Computed values

Ca2SnO4 (Pbam), Li on Ca's site / DD-RSH-CAM / transition level ε(-/0) measured from the VBM 2.18 eV / transition level ε(-/0) measured down from the CBM 3.78 eV
FK5O27V10 (No. 6) / a fit to the RPA's screening (on r2SCAN's bands) / range-separation parameter μ 1.25 Å⁻¹